Computed values

When Li2ReCl6 (P-31m, trigonal) is calculated with PBEsol+SOC (remark: not the ground state), the total spin moment is 2.88 μB per formula unit.
When Ba2CaMoO6 (Fm-3m, cubic) is calculated with r2SCAN+rVV10, the net magnetic moment is 0.00 μB/formula unit.
We ran r²SCAN on ZnAlAsS (Pca21, orthorhombic) and found that its net moment per formula unit is 0.00 μB.
We ran PBEsol+U on Cs2MoOBr5 (I4mm, tetragonal) (remark: another spin order may be lower) and found that its magnetic moment is 1.00 μB per formula unit.
When Pd2HfGa (Fm-3m) is calculated with OFR2, the total magnetic moment is 0.00 μB per formula unit.
When LiTiTe2 (P-3m1, trigonal) is calculated with r2SCAN+rVV10 (remark: the magnetic order is undecided), the total magnetic moment is 1.0 μB per formula unit.
We ran r2SCAN+rVV10 on Ti3Cu3Sb4 (P21/c, monoclinic) (remark: the magnetic order is undecided) and found that its total spin moment is 0.00 μB/formula unit.
We ran r2SCANh on Zn15BO16 (Cm, monoclinic) and found that its net moment is 0.00 μB/formula unit.
When Li2Pd2H (P4/mmm, tetragonal) is calculated with GGA-PBEsol, the net magnetic moment per formula unit is 0.00 μB.
We ran WC on BaCo2Pb2 (I4/mmm, tetragonal) (remark: another spin order may be lower) and found that its net magnetic moment is 1.15 μB/formula unit.
When Na3CaW4N8 (R3m, rhombohedral) is calculated with r²SCAN (remark: the magnetic order is undecided), the net magnetic moment is 0.92 μB per formula unit.
We ran r2SCAN+rVV10 on LiCdAsO4 (Cmcm, orthorhombic) and found that its total spin moment per formula unit is 0.00 μB.
We ran r²SCAN on Pd3SbS5 (P212121) and found that its magnetic moment is 0.00 μB/formula unit.
We ran r²SCAN on Sc2Ti (C2/m) and found that its total magnetic moment is 0.00 μB per formula unit.
When Cs3Ag3P2 (R-3m, rhombohedral) is calculated with r²SCAN, the net magnetic moment is 0.00 μB/formula unit.
When AuMn (Pm-3m, cubic) is calculated with GGA-PBE (remark: not the ground state), the magnetic moment is 4.14 μB per formula unit.